First-principles data

- ZrHfO4 [Pc], H_i-O_i associate, an ordered alloy: r2SCAN meta-GGA (+/-) level relative to the valence band maximum 1.14 eV, (-/3-) level relative to the valence band maximum 3.37 eV
- beta-NbBiO4, +1% biaxial strain in the (010) plane: DFT (PBEsol) direction-averaged hole mass mh (harmonic mean) 1.385 m0, E_strained − E_unstrained 1.376 meV per atom, average in-plane stress (σxx + σyy)/2 (tensile > 0) 1.776 GPa
- IrFe6Si [P4/mmm]: r2SCAN meta-GGA magnetization M 2.1 μB per atom
- Sn2S3Te [P3m1]: HSE12s DOS near EF (about ±0.2 eV) 0.206 states/eV per atom
- AuMoZr2 [P4/mmm]: r2SCAN meta-GGA elastic constant C11 236 GPa, elastic constant C12 118 GPa, elastic constant C13 110 GPa, elastic constant C33 192 GPa, elastic constant C44 35.7 GPa, elastic constant C66 30.3 GPa
- Pd2Mg3Ca [P6/mmm]: r2SCAN meta-GGA average volume per atom 21 Å^3/atom
- RaNiO3 [Cmc21]: r2SCAN+U magnetization M 0.0 μB per atom
- MoWO6 [R3], temperature: 300, mass of: W, mass: 96.0: Boltzmann equation in r2SCAN, with W's mass set to 96 relative coherence contribution to the lattice thermal conductivity at 300 K (BTE, r2SCAN, one element's mass changed) 16.05 %, four-phonon scattering fraction for heat-carrying modes at 300 K from the Boltzmann transport equation with r2SCAN and an altered atomic mass for one element 7.6 %, phonon mean free path at 50% cumulative lattice thermal conductivity at 300 K (BTE, r2SCAN, one element's mass changed) 11.6 nm, r2SCAN phonon thermal conductivity in the a direction at 300 K from Boltzmann transport theory with one element's mass artificially altered 4.62 W/m-K, κl,b (300 K, BTE, r2SCAN, mass substitution on one element) 4.62 W/m-K, c-axis lattice thermal conductivity at 300 K from the Boltzmann transport equation in r2SCAN with the atomic mass of one element altered 4.85 W/m-K
- ThRh2 [P63/mmc], electrons: r2SCAN + spin-orbit coupling (remark: The undoped crystal's own electrons and holes change the coefficient by 10 μV/K or more up to 10²¹ per cm³ at 300 K, up to 10²¹ at 600 K and up to 10²¹ at 900 K, and the second set's often at heavier doping and lower temperature too. Those values hang on the overlap, and on giving electrons and holes the same relaxation time. HSE06 gives these bands no gap) maximum PF/τ at 300 K 0.41 ×10¹⁰ W/(m K² s), maximum PF/τ at 600 K 2.7 ×10¹⁰ W/(m K² s), maximum PF/τ at 900 K 5.2 ×10¹⁰ W/(m K² s)
- 3R-WS2 [R3m], Cl on S's site, site 3a at 0 0 0.42: r2SCAN+rVV10 with HSE06 band edges luminescence band width at 300 K for capture of a hole by the defect with charge 0 0.22 eV
- AlBi3Te6 [R3m]: DFT-LDA C33 46.67 GPa, C44 17.67 GPa, νH 0.315
- BaSb [P-62m]: DFT (PBEsol) formation energy from the elements -1.0 eV/atom